1. Co3Zn in P4/mmm: PBEsol volume of the conventional unit cell (Z = 1) 43.88 Å³
2. YMn2Cu in R3m: r²SCAN volume of the conventional unit cell (hexagonal axes) 197.1 Å³, number of atoms in the cell 12, volume per atom 16.43 Å³
3. sphalerite ZnSe: r²SCAN volume of the conventional unit cell 181.8 Å³, number of atoms in the cell 8
4. ZrW3O8 in Cm: r²SCAN volume of the conventional unit cell (Z = 2) 309.7 Å³
5. β-BeI₂: HSE06+D3 volume of the conventional unit cell 2980 Å³, number of formula units Z 32
6. NiBa₂Ge₂P₅ in No. 2: r²SCAN volume of the conventional unit cell 1875 Å³, number of formula units Z 8, volume per atom 23.44 Å³
7. TiZrCaSrO₆ in No. 82: r2SCAN+D3(BJ) volume of the conventional unit cell 247.8 Å³, number of formula units Z 2
8. Y-Hf-Zr compound YHf₂Zr in No. 187: LAK volume of the conventional unit cell (Z = 1) 104.0 Å³, volume per atom 25.99 Å³